* intermetallic Ta4Pt [I4/m, tetragonal], neutral Ta-on-Pt antisite, calculated in a cell of 25 atoms: DFT (PBEsol) density of states within about 0.4 eV of the Fermi level 0.764 states/eV per atom
* Sr2LaFe3O9 [P-3m1], +1% biaxial strain in the (0001) plane: HSE06 hybrid DFT net moment 0.87 μB/atom